Computed values

When Cs3Na2SnP3 [Cmce] is calculated with r2SCAN+rVV10, the m_h* along a is 1.2 m_e, the m*_h,b is 7.0 m_e and the effective mass of holes in the c direction is 15 m_e.

We ran PBEsol+DMFT on perovskite CrGdO3 (remark: not the ground state) and found that its max. long-lived d moment (PM state) is 2.880 μ_B and its highest instantaneous on-site magnetic moment of the d electrons is 3.028 μ_B.

We ran r2SCAN on Cu10YLa [Pmmm, no. 47] and found that its plasma energy is 4.89 eV, its rms Fermi velocity ⟨v_F²⟩^(1/2) is 5.05 ×10⁵ m/s, its bulk resistivity × electron mean free path is 11.5 ×10⁻¹⁶ Ω m², its minimum plasma frequency is 3.82 eV, its largest intraband plasma frequency is 6.51 eV and its product of resistivity and electron mean free path along the most favourable axis is 7.35 ×10⁻¹⁶ Ω m².

When ZnCaSbF [P4/nmm, no. 129] (at 300 K) is calculated with r2SCAN, the upper cut-off frequency enclosing 50% of the integrated spectral thermal conductivity κ(ω) is 46 cm^-1 and the upper cut-off frequency enclosing 90% of the integrated spectral thermal conductivity κ(ω) is 172 cm^-1.

We ran r2SCAN on RhNi2Ta2 [P4/mbm, no. 127] and found that its mean atoms-in-molecules (AIM) basin volume for Ta is 13.0 Å^3, its mean atoms-in-molecules (AIM) basin volume for Ni is 13.0 Å^3 and its mean atoms-in-molecules (AIM) basin volume for Rh is 18.0 Å^3.

We ran r2SCAN on Ca2SrO3 [P-3m1, no. 164] and found that its min. optical phonon freq. at Γ (imag. as negative) is 120.0 cm^-1, its relative permittivity ε_r (electronic contribution, averaged over directions) is 3.537, its isotropically averaged refractive index n(λ → ∞) is 1.881 and its refractive index difference n_e − n_o is 0.001.

We ran r2SCAN+rVV10 on Rb3AuO(110) on top of MgF2(100) and found that its work of separation W_sep is 0.247 J/m2, its shortest distance across the interface is 2.85 Å and its interface dipole potential step ΔV is -1.24 eV.

When Mo2Na2O7 [C2/m, no. 12] is calculated with PBEsol, the K_0 is 39 GPa.

When Ga8Ir3Lu3 [Immm, no. 71] is calculated with r2SCAN, the interband contribution to ε_2 at 0.5 eV is 59, the interband contribution to ε_2 at 0.75 eV is 33, the interband contribution to ε_2 at 1 eV is 35, the interband contribution to ε_2 at 1.25 eV is 27, the interband contribution to ε_2 at 1.5 eV is 19 and the interband contribution to ε_2 at 2 eV is 19.

When GaCdDy [P-62m, no. 189] is calculated with r2SCAN, with independent particles, the Im(ñ) of the film at 365 nm is 3.01 and the n_film(365 nm) is 2.25.

When the (11-1) Sn2CuSb3 surface [Cc, no. 9] is calculated with the study of adsorption in HSE06 (starting from r2SCAN's structures) (remark: on one of two sides that nearly tie; at this coverage), the N adsorption energy (HSE06) is 1.73 eV.

When Ir2Ni5Mo2 [P-1, no. 2] is calculated with r2SCAN, the formation energy is -0.07 eV/atom.

When Zn4CoY [F-43m, no. 216] is calculated with r2SCAN, the volume-normalized absorption cross section of a small nanosphere in water (400–700 nm) is 9.6 μm²/μm³ and the volume-normalized absorption cross section of a small nanosphere in water (700–1350 nm) is 2.7 μm²/μm³.

We ran r2SCAN on Hf3SrAs4 [P6_3/mmc, no. 194] and found that its λ_dip (reflectance) is 730 nm and its reflectance at the dip is 29 %.

We ran PET-OMat-S (machine-learned potential) on Al2Cu4MnMg [P4/mmm, no. 123] (remark: not the ground state) and found that its Hill shear modulus is 43.69 GPa, its Hill-averaged Young's modulus is 115.3 GPa, its C11 is 198.8 GPa, its C12 is 21.72 GPa, its C13 is 98.47 GPa and its C33 is 126.1 GPa.

We ran r2SCAN+rVV10 on RbNaTl2Cl4 [P2/m] and found that its electron density-of-states effective mass is 0.86 m_e, its N_c at room temperature is 2e+19 cm⁻³, its E_CB2 − E_CB1 is 0.61 eV, its valence-band hole effective mass is 2.1 m_e, its m_h* (DOS) is 3.3 m_e and its 300 K effective density of valence-band states N_V is 1.5e+20 cm⁻³.